Crystal, Space group, Case, Method, Remark, Result, measured
Rb2MnSnO4, I-4, -, r2SCAN+U, -, field gradient Vzz (Mn) 4.40 ×10²¹ V/m²; field gradient's asymmetry (Mn) 0.00; quadrupole coupling size (Mn) 35.1 MHz; highest NQR line (Mn) 10.5 MHz; field gradient Vzz (Sn) 4.83 ×10²¹ V/m²; field gradient's asymmetry (Sn) 0.01, -
AuCl2, P-1, -, r2SCAN+rVV10, -, gap slope with pressure -80.6 meV/GPa; calculated gap slope with log volume 1.44 eV; calculated least direct gap slope with log volume 0.40 eV; hydrostatic bulk modulus 17.9 GPa, -
BaAuSbSe3, P21/m, "(010) surface, 8.1 Å film", rev-vdW-DF2, -, surface ionization energy 5.10 eV, -
Al2BeO4, Pnma, -, "PBEsol, Reuss's bound at 300 K, on the crystal relaxed again in that", -, bulk modulus 214 GPa, "bulk modulus = 242 GPa (chrysoberyl, single crystal, isothermal, pressure derivative assumed 4, static compression)"
HgRb6Se4, P63mc, -, DD-RSH-CAM with spin-orbit coupling, -, calculated excess of the least direct gap over the band gap by DD-RSH-CAM 0.00 eV, -
AlC2Ti4, Cmcm, -, DFT (r2SCAN), -, field gradient Vzz (Al) 1.30 ×10²¹ V/m²; field gradient's asymmetry (Al) 0.28; quadrupole coupling size (Al) 4.61 MHz; highest NQR line (Al) 1.36 MHz; field gradient Vzz (C) 0.40 ×10²¹ V/m²; field gradient's asymmetry (C) 0.34, -
SrBi4Fe5O15, P1, -, r2SCAN+U, -, "electrons per atom (filled shells, O 2p) 5.1; band centre from the valence band top (filled shells, O 2p) -2.53 eV", -
AsInO3, R3m, (11-20) slab, band alignment in G0W0 (on r2SCAN's bands), a learned potential puts a cut that couldn't be used 0.08 J/m² lower, surface ionisation energy by G0W0 at the most stable face 9.16 eV; surface electron affinity by G0W0 at the most stable face 3.95 eV, -